DFT results

* Na₂InScSeS₃ (Pm, no. 6): AM05 unit cell volume 171.2 Å³, number of formula units Z 1
* In₃AlP₄ (R3m, no. 160): DFT (PBEsol) unit cell volume (hexagonal axes) 578.0 Å³, number of formula units Z 3